Crystal  Symmetry  System  Theory  Remark  Result
Ta–Ni–Si glass (76 at.% Ta, 12 at.% Ni and 12 at.% Si)  -  -  DFT (r2SCAN)  a learned potential made the glass  mass density ρ<sub>m</sub> 14.5 g cm⁻³
tetragonal CdAt<sub>2</sub>  I-42d  -  DFT (r2SCAN)  -  crystallographic density D<sub>x</sub> 6.344 g cm⁻³; mean nearest-neighbor separation 2.907 angstrom; unit-cell edge length a 6.648 angstrom; cell parameter along the c axis 12.61 angstrom; average distance from Cd to its 4 nearest neighbors 2.907 angstrom
orthorhombic RuCo<sub>2</sub>IrSi<sub>4</sub>  Pmmm  -  DFT (r2SCAN)  -  crystallographic density D<sub>x</sub> 9.241 g cm⁻³; mean nearest-neighbor separation 2.488 angstrom; unit-cell edge length a 3.252 angstrom; b-axis length 3.800 angstrom; cell parameter along the c axis 7.612 angstrom; Ru-site bond length averaged over the 14 nearest neighbours 2.662 angstrom
rhombohedral VNbC<sub>2</sub>  R-3m  -  DFT (r2SCAN)  -  crystallographic density D<sub>x</sub> 6.89 g cm⁻³; energy relative to the most stable decomposition products 86 meV atom⁻¹; cohesive energy 7.11 eV per atom; D(E<sub>F</sub>) 0.40 per eV per atom
orthorhombic Sn<sub>3</sub>AlMn<sub>2</sub>Si<sub>3</sub>  Cmcm  -  DFT (r2SCAN)  -  crystallographic density D<sub>x</sub> 5.95 g cm⁻³; energy relative to the most stable decomposition products 118 meV atom⁻¹; cohesive energy 3.83 eV per atom; D(E<sub>F</sub>) 0.35 per eV per atom
hexagonal GaPt<sub>2</sub>Er  P6<sub>3</sub>/mmc  -  DFT (r2SCAN)  -  crystallographic density D<sub>x</sub> 14.28 g cm⁻³; energy relative to the most stable decomposition products 7 meV atom⁻¹; D(E<sub>F</sub>) 0.49 per eV per atom
rhombohedral TiInSc<sub>7</sub>Mg<sub>2</sub>Te<sub>14</sub>Se<sub>2</sub>  R3m  -  DFT (r2SCAN)  -  crystallographic density D<sub>x</sub> 4.90 g cm⁻³; energy relative to the most stable decomposition products 21 meV atom⁻¹; cohesive energy 4.06 eV per atom
LiPt2Al  P4/mmm  -  DFT (r2SCAN)  -  crystallographic density D<sub>x</sub> 13.17 g cm⁻³; energy relative to the most stable decomposition products 15 meV atom⁻¹; cohesive energy 5.13 eV per atom; D(E<sub>F</sub>) 0.18 per eV per atom
monoclinic BiTlK  C2/m  -  DFT (r2SCAN)  -  crystallographic density D<sub>x</sub> 6.78 g cm⁻³; energy relative to the most stable decomposition products -4 meV atom⁻¹; cohesive energy 2.08 eV per atom; D(E<sub>F</sub>) 0.44 per eV per atom
tetragonal NiRhMo<sub>2</sub>  I4/mmm  -  DFT (r2SCAN)  -  crystallographic density D<sub>x</sub> 10.68 g cm⁻³; mean nearest-neighbor separation 2.648 angstrom; unit-cell edge length a 3.745 angstrom; cell parameter along the c axis 7.841 angstrom; Rh-site bond length averaged over the 12 nearest neighbours 2.690 angstrom
Co2Ga  I4/mmm  -  DFT (r2SCAN)  -  crystallographic density D<sub>x</sub> 8.85 g cm⁻³; cohesive energy 4.16 eV per atom; D(E<sub>F</sub>) 0.69 per eV per atom
trigonal Ge<sub>5</sub>Te<sub>6</sub>Cl<sub>8</sub>  P-3  -  r2SCAN+rVV10  -  crystallographic density D<sub>x</sub> 3.88 g cm⁻³; energy relative to the most stable decomposition products 86 meV atom⁻¹; cohesive energy 2.96 eV per atom; D(E<sub>F</sub>) 0.23 per eV per atom
Ag–Ge–Te–Se glass (17 at.% Ag, 47 at.% Ge, 31 at.% Te and 5 at.% Se)  -  -  r2SCAN+rVV10  a learned potential made the glass  dens. 6.066 g cm⁻³; E 41.769 GPa; ⟨CN⟩ 4.017; bond length (mean) 2.688 angstrom; formation energy per atom 0.074 eV per atom
cubic CrV  Pm-3m  -  DFT (r2SCAN)  -  crystallographic density D<sub>x</sub> 6.70 g cm⁻³; energy relative to the most stable decomposition products 29 meV atom⁻¹; cohesive energy 4.05 eV per atom; D(E<sub>F</sub>) 0.96 per eV per atom
Sr2Al2Ge3  C2/m  -  DFT (r2SCAN)  -  crystallographic density D<sub>x</sub> 4.23 g cm⁻³; energy relative to the most stable decomposition products 29 meV atom⁻¹; cohesive energy 3.73 eV per atom; D(E<sub>F</sub>) 0.33 per eV per atom
non-crystalline TiO2-ZrO2 (molar ratio 84:16)  -  -  r2SCAN+rVV10  a learned potential made the glass  dens. 4.285 g cm⁻³; E 126.105 GPa; average coordination number of the cations 5.890; bond length (mean) 1.983 angstrom; formation energy per atom -3.352 eV per atom
C14H10Br2HgN4S2  C2/c  -  r2SCAN+rVV10  -  crystallographic density D<sub>x</sub> 2.53 g cm⁻³
Zr–Nb–Si–P glass (62 at.% Zr, 22 at.% Nb, 6 at.% Si and 10 at.% P)  -  -  DFT (r2SCAN)  a learned potential made the glass  mass density ρ<sub>m</sub> 6.63 g cm⁻³
amorphous Si40Al33B27 oxide  -  -  r2SCAN+rVV10  a learned potential made the glass  dens. 2.404 g cm⁻³; E 71.849 GPa; average coordination number of the cations 3.818; bond length (mean) 1.626 angstrom; formation energy per atom -2.895 eV per atom
rhombohedral Sc<sub>2</sub>MgSe<sub>4</sub>  R-3m  -  HSE06+D3  -  crystallographic density D<sub>x</sub> 3.679 g cm⁻³; mean nearest-neighbor separation 2.541 angstrom; unit-cell edge length a 4.139 angstrom; cell parameter along the c axis 39.26 angstrom; Sc-site bond length averaged over the 4 nearest neighbours 2.564 angstrom
LiCu4Sn  F-43m  -  DFT (r2SCAN)  -  crystallographic density D<sub>x</sub> 7.61 g cm⁻³; energy relative to the most stable decomposition products 38 meV atom⁻¹; cohesive energy 3.50 eV per atom; D(E<sub>F</sub>) 0.47 per eV per atom
orthorhombic RhPuB<sub>4</sub>  Cmmm  -  DFT (r2SCAN)  -  crystallographic density D<sub>x</sub> 10.48 g cm⁻³; energy relative to the most stable decomposition products 16 meV atom⁻¹; cohesive energy 6.16 eV per atom; D(E<sub>F</sub>) 0.28 per eV per atom
monoclinic Ba<sub>5</sub>GeBr<sub>5</sub>  C2/m  -  DFT (r2SCAN)  -  crystallographic density D<sub>x</sub> 4.27 g cm⁻³; energy relative to the most stable decomposition products 19 meV atom⁻¹; cohesive energy 3.79 eV per atom; D(E<sub>F</sub>) 0.33 per eV per atom
cubic WHf<sub>3</sub>N<sub>4</sub>  Pm-3m  non-spin-polarized  DFT (r2SCAN)  -  crystallographic density D<sub>x</sub> 14.36 g cm⁻³; cohesive energy 7.14 eV per atom; D(E<sub>F</sub>) 0.492 per eV per atom
ZrTiAlHfO<sub>x</sub> glass (Zr:Ti:Al:Hf = 31:28:26:15)  -  -  r2SCAN+rVV10  a learned potential made the glass  mass density ρ<sub>m</sub> 5.20 g cm⁻³
AlCoF5  C2/m, monoclinic  -  r2SCAN+U  -  crystallographic density D<sub>x</sub> 3.69 g cm⁻³
tetragonal MgBaTe<sub>2</sub>  I-42d  -  r2SCAN+rVV10  -  crystallographic density D<sub>x</sub> 4.73 g cm⁻³; cohesive energy 3.72 eV per atom
SrZnNBr  R-3m  -  DFT (r2SCAN)  -  crystallographic density D<sub>x</sub> 5.437 g cm⁻³; mean nearest-neighbor separation 2.517 angstrom; unit-cell edge length a 3.629 angstrom; cell parameter along the c axis 39.67 angstrom; Zn-site bond length averaged over the 3 nearest neighbours 2.271 angstrom
D019 Co<sub>3</sub>W  P6<sub>3</sub>/mmc  -  DFT (r2SCAN)  -  crystallographic density D<sub>x</sub> 13.02 g cm⁻³; cohesive energy 5.45 eV per atom; D(E<sub>F</sub>) 0.673 per eV per atom
HfSrTaTiO<sub>x</sub> glass (Hf:Sr:Ta:Ti = 45:22:22:11)  -  -  r2SCAN+rVV10  a learned potential made the glass  dens. 7.380 g cm⁻³; E 100.946 GPa; average coordination number of the cations 6.276; bond length (mean) 2.186 angstrom; formation energy per atom -3.470 eV per atom
Ti–Zr–Ta–Si glass (37 at.% Ti, 33 at.% Zr, 17 at.% Ta and 13 at.% Si)  -  -  DFT (r2SCAN)  a learned potential made the glass  dens. 7.208 g cm⁻³; ⟨CN⟩ 12.0; bond length (mean) 2.993 angstrom; formation energy per atom -0.105 eV per atom
(Ni<sub>x</sub>Mg<sub>1−x</sub>)<sub>2</sub>V<sub>2</sub>O<sub>7</sub> (x = 0.75)  P2<sub>1</sub>/c  statistically disordered mixed crystal  r2SCAN+U  -  crystallographic density D<sub>x</sub> 4.15 g cm⁻³; excess volume over the linear Vegard interpolation between end members -0.1 %